Compound	Symmetry	Functional	Result
monoclinic Cr2TiO5	Cc	r2SCAN+U	conventional cell volume (32 atoms) 326.7 Å³
rhombohedral Ge4P5N3	R3	r2SCAN	cell volume (hexagonal axes) 505.2 Å³; number of formula units Z 3
defect chalcopyrite CdIn2Te4	-	PBE	cell volume 521.4 Å³; number of formula units Z 2; volume per atom 37.24 Å³
tetragonal SiGe7	P-4m2	HSE06	unit cell volume (8 atoms) 180.4 Å³
monoclinic Rh2In2Sb	P2_1/m	r2SCAN	unit cell volume 194.5 Å³; number of formula units Z 2; volume per atom 19.45 Å³
rhombohedral Sb6TeO12	R-3	r2SCAN+D3(BJ)	conventional cell volume (hexagonal axes) 912.2 Å³; number of atoms in the cell 57
orthorhombic TaVAl6	Amm2	PET-OMAD-S (machine-learned potential)	unit-cell volume (48 atoms) 721.9 Å³
tetragonal ZnInGaS4	I-4	HSE06	unit cell volume (Z = 2) 323.5 Å³; volume per atom 23.11 Å³